Simulation summary

formula	symmetry	case	theory	result
MgB2C2	Pnnm	for T = 600 K	DFT-r2SCAN	frequency below which heat is carried in 100 nm grains (50%) 522 cm-1; frequency below which heat is carried in 100 nm grains (90%) 897 cm-1
BaCa2Sb2	P-3m1	at 600 K	r2SCAN+rVV10	frequency below which heat is carried in 100 nm grains (50%) 49 cm-1; frequency below which heat is carried in 100 nm grains (90%) 78 cm-1
HIO3	P212121	for T = 300 K	r2SCAN+rVV10	frequency below which heat is carried in 100 nm grains (50%) 52 cm-1